DFT-PBE gives CsCuH₄SO₅ (space group Cm, no. 8) a unit-cell volume (Z = 2) of 326.4 Å³.